crystal	symmetry	system	method	50% thermal conductivity accumulation frequency at 100 nm grain size [cm-1]	90% thermal conductivity accumulation frequency at 100 nm grain size [cm-1]
Hf2Te	C2/m	at 300 K	r²SCAN	49	113
BiCoO(AsO4)	P-1	at 300 K	r2SCAN+U	49	188
Ag2ZrTeO6	R-3	at 300 K	r²SCAN	122	239
Li2O	P42/mnm	at 600 K	r²SCAN	211	401
MgNiCo3O8	R-3m	at 300 K	r2SCAN+U	119	290
Na2MnCr2Se6	C2/m	at 300 K	r²SCAN	75	163
beta-ZrNBr	-	at 300 K	r2SCAN+rVV10	94	203
CrGeSe3	R-3	at 600 K	r2SCAN+rVV10	54	93